First-principles data

orthorhombic BeSiN2, Be interstitial, in the growth that favours it most
functional: r²SCAN with HSE06 band edges
remark: further charges may be stable
formation energy with Fermi level at valence band top (charge +2): -2.45 eV
formation energy with Fermi level at valence band top (charge +1): 1.59 eV
formation energy with Fermi level at valence band top (charge 0): 6.21 eV

Ca2ZnAsP (space group Cmc21)
functional: r²SCAN shifted to the HSE06 gap
refractive index at long wavelengths: 2.93
electronic permittivity: 8.58
refractive index at 589 nm: 3.40
birefringence at long wavelengths: 0.049
birefringence at 589 nm: 0.120
onset of direct absorption at 1 per μm: 1.94 eV

amorphous Si52La25Ba23 oxide
functional: r²SCAN+rVV10
remark: a learned potential made the glass
harmonic heat capacity (100 K): 0.204 J/(g K)
harmonic heat capacity (150 K): 0.284 J/(g K)
harmonic heat capacity (200 K): 0.345 J/(g K)
harmonic heat capacity (250 K): 0.393 J/(g K)
harmonic heat capacity (300 K): 0.431 J/(g K)
harmonic heat capacity (400 K): 0.487 J/(g K)

SrZnAs2O7 (space group P21/c)
functional: DFT-HSE06
calculated band gap: 5.11 eV

ScPd9In2 (space group P4/mmm)
functional: DFT-r2SCAN
interband ε2 (3 eV): 11
interband ε2 (5 eV): 5.8

FeHfSbO6 (space group P42nm), at 600 K
functional: r²SCAN+U
lattice thermal conductivity (a): 5.6 W/(m K)
lattice thermal conductivity (b): 5.6 W/(m K)
lattice thermal conductivity (c): 5.6 W/(m K)

HfNi2Ga contact to Cd2SeTe(001)
functional: r²SCAN with HSE06 band edges
remark: this method failed its lab check
electron barrier: -0.11 eV
hole barrier: 1.20 eV

Cr2CoNi9 (space group P4/mmm)
functional: DFT-r2SCAN
net moment: 1.05 μB/atom

ZrTiPd (space group Amm2)
functional: DFT-r2SCAN
electrons per atom (filled shells, Zr 4d): 3.0
band centre from the Fermi level (filled shells, Zr 4d): -1.49 eV
electrons per atom (filled shells, Ti 3d): 2.9
band centre from the Fermi level (filled shells, Ti 3d): -1.33 eV
electrons per atom (filled shells, Pd 4d): 9.2
band centre from the Fermi level (filled shells, Pd 4d): -3.84 eV

HfSeCl2 (space group R3m)
functional: DFT (LDA)
mean electron mass: 0.60 m_e

MgB2C2 (space group Pnnm)
functional: DFT-PBEsol
lowest optical phonon at the zone centre (negative if imaginary): 145.3 cm⁻¹
mean electronic relative permittivity: 8.776
long-wavelength refractive index (mean over directions): 2.962

Hf3Zr3GaSb2 (space group P-62m)
functional: DFT-r2SCAN
energy of formation: -0.70 eV/atom

defect stannite ZnGa2Se4, neutral Ga-site vacancy, 35-atom cell
functional: DFT (LDA)
remark: doubtful: the moment doesn't fit the electron count, so bands are partly filled on this k-mesh
net spin moment of the cell: 0.775 μB
largest spin moment on one atom: 0.142 μB

MgZrHg (space group P4/nmm)
functional: PET-MAD-S 1.6 (machine-learned potential)
remark: doubtful: it relaxed to a cell whose proportions differ from the given one's by over 8%
volume: 21.5 Å³/atom

Ca5Ga(110) surface (space group P4/mmm), 10.6 Å film
functional: MACE-MPA-0 (machine-learned potential)
surface energy: 0.48 J/m2

PrRh2Ge2 (space group I4/mmm)
functional: DFT-r2SCAN
colour CIELAB (L*): 73
colour CIELAB (a*): 4
colour CIELAB (b*): 3
colour CIELAB (C*): 5

BaEuAu2As2 (space group P-3m1)
functional: r²SCAN+rVV10
site moments (Eu): 6.84 μB

Ta2V3Cr (space group R-3m)
functional: DFT-r2SCAN
field gradient Vzz (Ta): -3.19 ×10²¹ V/m²
field gradient's asymmetry (Ta): 0.00
quadrupole coupling size (Ta): 245 MHz
highest NQR line (Ta): 52.4 MHz
field gradient Vzz (V): 2.61 ×10²¹ V/m²
field gradient's asymmetry (V): 0.25

SrSi7N10 (space group Pc), H in an interstitial position, in the growth that favours it most
functional: r²SCAN with HSE06 band edges
formation energy with Fermi level at valence band top (charge +1): -1.65 eV
formation energy with Fermi level at valence band top (charge -1): 4.55 eV

Ca3YNP2 (space group Immm), +0.75% uniaxial strain along [001]
functional: mBJ
calculated band gap: 1.26 eV

Cu3Ti3S8(01-18) surface (space group R-3m)
functional: DFT-r2SCAN
surface energy: 0.46 J/m2

Y3Ag (space group P4/mmm)
functional: DFT-r2SCAN
remark: metallic, and in good metals electrons carry most of the heat
bulk over shear modulus: 1.62
longitudinal sound speed: 4.10 km/s
transverse sound speed: 2.38 km/s
mean sound speed: 2.64 km/s
Debye temperature: 256 K
minimum lattice thermal conductivity: 0.52 W/(m K)

Mg4PdBi (space group C2/c)
functional: DFT-r2SCAN
absorption of a small sphere in water (400 to 700 nm): 14 μm²/μm³
absorption of a small sphere in water (700 to 1350 nm): 4.0 μm²/μm³

FeSiB (space group Pnnm)
functional: DFT-r2SCAN
density: 4.83 g/cm³
energy above competing phases: 276 meV/atom
cohesive energy: 5.13 eV/atom
states at Fermi level: 0.08 per eV per atom

a-InGaZnO (atomic ratio In:Ga:Zn:O = 14.3:14.3:14.3:57.1), substitutional Ni on the Ga site (Ni_Ga), site-averaged
functional: DFT-r2SCAN
remark: the same calculation in HSE06 failed its lab check; a learned potential made the glass
transition level above valence band (+1/0): 0.04 eV
transition level above valence band (0/-1): 1.22 eV

SrCuAuSn2 (space group I-4m2)
functional: DFT-r2SCAN
mean Bader basin volume (Sr): 20.4 Å³
mean Bader basin volume (Cu): 18.4 Å³
mean Bader basin volume (Au): 27.2 Å³
mean Bader basin volume (Sn): 27.2 Å³

C2H8Br3CuNO (space group P-1), (011) surface, ending in Cu over OH, from the bulk band edges
functional: DFT-HSE06
surface electron affinity: 4.99 eV

V6MnGa (space group R-3m), (0001) surface
functional: DFT-r2SCAN
work function: 4.41 eV

NaCuO2 (space group C2/m), temperature: 300
functional: DFT-HSE06
lattice thermal conductivity in its best direction at 300 K by the Boltzmann equation in HSE06: 39.21 W/(m K)
mean lattice thermal conductivity with one isotope of each element at 300 K by the Boltzmann equation in HSE06: 17.22 W/(m K)
share of the heat-carrying phonons' scattering that is by four-phonon collisions at 300 K by the Boltzmann equation in HSE06: 17.5 %
free path beyond which half of the heat is carried at 300 K by the Boltzmann equation in HSE06: 20.8 nm
lattice thermal conductivity along a at 300 K by the Boltzmann equation in HSE06: 4.81 W/(m K)
lattice thermal conductivity along b at 300 K by the Boltzmann equation in HSE06: 39.21 W/(m K)

BiSn3Te4 (space group R-3m)
functional: r²SCAN+rVV10
permittivity at 633 nm (ε1): -28
permittivity at 633 nm (ε2): 32

cubic SrN2O6(110)/cuprite Cu2O(110) stack
functional: r²SCAN+rVV10 with HSE06 band edges
valence offset (film less substrate): -4.23 eV
conduction offset (film less substrate): -0.398 eV

ScHfRu2 (space group Fm-3m)
functional: DFT-r2SCAN
colour CIELAB (L*): 74
colour CIELAB (a*): -1
colour CIELAB (b*): 4
colour CIELAB (C*): 4